monoclinic FeNi₅ [C2/m] | r2SCAN | E above hull: 41 meV atom⁻¹ | E_coh: 4.70 eV atom⁻¹ | electronic DOS g(EF): 0.87 per eV per atom | band-structure Sommerfeld coefficient γ_band: 12.36 mJ/(mol K²) | calculated density: 9.01 g cm⁻³
monoclinic Zr₂Pd₂P₃ [C2/m] | r2SCAN | E above hull: 38 meV atom⁻¹ | E_coh: 5.32 eV atom⁻¹ | electronic DOS g(EF): 0.26 per eV per atom | band-structure Sommerfeld coefficient γ_band: 4.34 mJ/(mol K²) | calculated density: 6.90 g cm⁻³